Au6MnZr in C2/m by r2SCAN => log moment slope with log volume 0.18, hydrostatic bulk modulus 147 GPa
FeNiFrF6 in Imma by r2SCAN+U => mean Bader charge (Fr) 0.96 e, mean Bader charge (Ni) 1.52 e, mean Bader charge (Fe) 2.15 e, mean Bader charge (F) -0.77 e
BaSrAg2P2 in P-3m1, holes by HSE06 + spin-orbit coupling => Seebeck coefficient at 300 K (doping 1e+18 per cm³) 382 μV/K, Seebeck coefficient at 300 K (doping 1e+19 per cm³) 196 μV/K, Seebeck coefficient at 300 K (doping 1e+20 per cm³) 60 μV/K
C12H8N4O2 in C2/m by HSE06+D3(BJ) => formation energy -0.01 eV/atom
Ba2Sn in Pnma by HSE06 + spin-orbit coupling => undoped Seebeck coefficient (a, 300 K) -373 μV/K, undoped Seebeck coefficient (a, 600 K) -170 μV/K, undoped Seebeck coefficient (a, 900 K) -147 μV/K, undoped Seebeck coefficient (b, 300 K) 22 μV/K, undoped Seebeck coefficient (b, 600 K) -22 μV/K, undoped Seebeck coefficient (b, 900 K) -65 μV/K
cobalt arsenide in Pnma by r2SCAN => density 8.42 g/cm³, energy above competing phases 17 meV/atom, cohesive energy 3.99 eV/atom, states at Fermi level 0.35 per eV per atom [observed: density 8.22 g/cm³ (orthorhombic, 298 K)]
NiPtCo2Mo2 in P4/mmm by r2SCAN+rVV10 (remark: doubtful: it includes the strain energy of another functional's geometry) => formation energy 0.20 eV/atom
NbTi2As2 in P4/mbm by r2SCAN => interband ε2 (3 eV) 14, interband ε2 (5 eV) 12
C8H6Br2N2 in Pca21 by DD-r2SCANH => theoretical band gap 5.22 eV
GaZnAg in I4mm, In-for-Zn substitution (In_Zn), substitution level 1/9 by r2SCAN+SOC => density of states within about 0.4 eV of the Fermi level 0.241 states/eV per atom
SnCs2Br2F4 in I4/mmm by r2SCAN+rVV10 => mean Bader basin volume (Cs) 36.2 Å³, mean Bader basin volume (Sn) 10.6 Å³, mean Bader basin volume (Br) 35.3 Å³, mean Bader basin volume (F) 16.9 Å³
CaAg9Al2 in I41/amd, (411) surface by r2SCAN => surface energy 0.98 J/m2
YAlO3 in R32 by PET-OMAD-S (machine-learned potential) => lowest optical phonon at the zone centre (negative if imaginary) 116.4 cm⁻¹, mean lattice thermal conductivity at 300 K 3.536 W/(m K), lattice thermal conductivity across the c axis at 300 K 3.868 W/(m K), lattice thermal conductivity along the c axis at 300 K 2.871 W/(m K), mean lattice thermal conductivity at 300 K with a single isotope of each element 3.536 W/(m K) [observed: YAlO3 (orthorhombic, Pnma): thermal conductivity 11 W/(m K), thermal conductivity 11 W/(m K) (single crystal, 300 K, undoped)]
A-type praseodymium(III) oxide in P-3m1 by r2SCAN => highest polar longitudinal frequency 582 cm-1
Al5Zn in P4/mmm by vdW-DF3-opt2 => formation energy 0.01 eV/atom
Fe8Nb3Mg in R3m by r2SCAN => nearest neighbours (Fe–Fe) 2.42 Å, nearest neighbours (Nb–Fe) 2.84 Å, nearest neighbours (Mg–Fe) 2.85 Å
TaW2Mo3 in P4/mmm by r2SCAN => permittivity at 633 nm (ε1) -2.0, permittivity at 633 nm (ε2) 23
TaScS4 in P2/m, electrons by HSE06 + spin-orbit coupling => Seebeck coefficient at 300 K (doping 1e+18 per cm³) -522 μV/K, Seebeck coefficient at 300 K (doping 1e+19 per cm³) -329 μV/K, Seebeck coefficient at 300 K (doping 1e+20 per cm³) -169 μV/K, Seebeck coefficient at 300 K (doping 1e+21 per cm³) -44 μV/K
AgHg2AlTe4 in I-42m, (110) surface, against: water by HSE06, as a correction to r2SCAN+rVV10 => surface ionisation energy by HSE06 5.51 eV, surface electron affinity by HSE06 4.54 eV
matlockite-type BaFI in P4/nmm by PBEsol => lowest optical phonon at the zone centre (negative if imaginary) 65.50 cm⁻¹, mean electronic relative permittivity 3.885, long-wavelength refractive index (mean over directions) 1.971, birefringence (extraordinary less ordinary index) -0.049
Ba2RhPdGa6 in R-3m by r2SCAN => electrons per atom (filled shells, Ga 4s) 1.2, band centre from the Fermi level (filled shells, Ga 4s) -6.42 eV, electrons per atom (filled shells, Ga 4p) 2.3, band centre from the Fermi level (filled shells, Ga 4p) -3.01 eV
Ga4HgSb4Te in R3m by r2SCAN, on the structure from HSEsol => electronic permittivity in r2SCAN 15.18
zircon-type cerium(IV) silicate, Y-for-Ce substitution (Y_Ce), in the growth regime where the defect forms most readily by r2SCAN with HSE06 band edges (remark: further charges may be stable) => formation energy with Fermi level at valence band top (charge +1) 1.95 eV, formation energy with Fermi level at valence band top (charge 0) 1.79 eV, formation energy with Fermi level at valence band top (charge -1) 2.29 eV
Hf3GeO in Cmcm, uniaxial [100] strain of +1.2% by PBEsol => theoretical band gap 0.00 eV
USr2Cs3Se6 in C2/m by r2SCAN+rVV10 shifted to the HSE06 gap => theoretical onset above band gap 0.31 eV, onset of direct absorption at 10 per μm 2.87 eV, direct absorption at 589 nm 0.00 per μm, efficiency of an ideal solar cell 0.5 μm thick by direct absorption 8.8 %
Ir2P(111)/YOF(0001) contact by r2SCAN+rVV10 with HSE06 band edges (remark: this method failed a lab check: a barrier's change between two metals on one substrate) => electron barrier 3.13 eV, hole barrier 3.53 eV
CaZr2Pd9 in P4/mmm by r2SCAN => bulk modulus 151 GPa
Bi4Au2Pd in R-3m by r2SCAN+rVV10 => states at Fermi level with spin-orbit coupling 0.48 per eV per atom
Ga5In4Zn in C2 by r2SCAN => nearest neighbours (Ga–Ga) 2.68 Å, nearest neighbours (Zn–Ga) 2.68 Å, nearest neighbours (In–Ga) 2.89 Å
CoCaS2 in Pmmn by HSE06 (remark: doubtful: a missing or small moment may come from starting with too little spin, or none) => theoretical band gap 0.00 eV
CsPbIrH6 in P3m1 by r2SCAN => lowest optical phonon at the zone centre (negative if imaginary) 51.08 cm⁻¹, mean electronic relative permittivity 4.588, long-wavelength refractive index (mean over directions) 2.142, birefringence (extraordinary less ordinary index) -0.444
CuNiLaSi2 in P4/nmm by PET-OMat-S (machine-learned potential) => formation energy -0.69 eV/atom